Calculated properties

MACE-MPA-0 (machine-learned potential) predicts that SnLa₂BaO₆ in R3 (lattice fixed to that of SrLa₂SnO₆) has a min. optical phonon freq. at Γ (imag. as negative) of 94.16 cm-1.
HSE06 gives Al₃InAsSb₃ in Cm (pressure: 3 GPa) a min. optical phonon freq. at Γ (imag. as negative) of 38.41 cm-1.
HSE06+D3(BJ) gives ZrNbS₂Te₂ in Cm a min. optical phonon freq. at Γ (imag. as negative) of 90.45 cm-1.
r2SCAN predicts that AgYSrS₃ in Cmcm has a min. optical phonon freq. at Γ (imag. as negative) of 45.89 cm-1, a mean clamped-ion dielectric constant of 5.799 and a polarization-averaged long-wavelength refractive index of 2.408.
SevenNet-l3i5 (machine-learned potential) gives Au₂BaSiTe₃Se in Cm (lattice fixed to that of BaAg₂SiTe₃Se) a min. optical phonon freq. at Γ (imag. as negative) of -27.05 cm-1.
HSE06 gives In2Al2PSb3 in P3m1 (on the lattice of In2Ga2PSb3) a min. optical phonon freq. at Γ (imag. as negative) of 34.37 cm-1.
r2SCAN gives GaAl₃Mo₄Zr₄ in Amm2 ((001) biaxial strain, ε∥ = +2.4%, ε⊥ = 0) a min. optical phonon freq. at Γ (imag. as negative) of 36.69 cm-1.
HSE06 gives LuTaAs2 in P63/mmc a min. optical phonon freq. at Γ (imag. as negative) of 64.75 cm-1.
r2SCAN gives MoHf₂ in Cmcm a min. optical phonon freq. at Γ (imag. as negative) of 71.27 cm-1.
MACE-MPA-0 (machine-learned potential) predicts that GaLa₃O in P4/mmm (remark: doubtful: it relaxed to a cell whose proportions differ from the given one's by over 8%) has a min. optical phonon freq. at Γ (imag. as negative) of 69.28 cm-1.
HSEsol gives WPd2 in Immm (+2% biaxial strain in the (001) plane) a min. optical phonon freq. at Γ (imag. as negative) of 110.7 cm-1.
PET-OMat-S (machine-learned potential) gives In₂AuSrGe in I4mm (+1% [110] uniaxial strain, lateral dimensions fixed) a min. optical phonon freq. at Γ (imag. as negative) of 48.10 cm-1.
PBEsol gives LiCsTeCl₆ in P312 (pressure: 2 GPa) a min. optical phonon freq. at Γ (imag. as negative) of 27.82 cm-1, a mean clamped-ion dielectric constant of 3.395, a polarization-averaged long-wavelength refractive index of 1.843 and a linear birefringence (e-ray index minus o-ray index) of -0.121.
r2SCAN gives CuBaTe₂ in I4̄m2 a min. optical phonon freq. at Γ (imag. as negative) of 38.74 cm-1.
HSE06 gives In₅Sr in P6/mmm a min. optical phonon freq. at Γ (imag. as negative) of 39.31 cm-1.
PBEsol gives Cu₄AuZr in F4̄3m (biaxial ε∥ = -1.6%, (111) plane) a min. optical phonon freq. at Γ (imag. as negative) of 108.1 cm-1.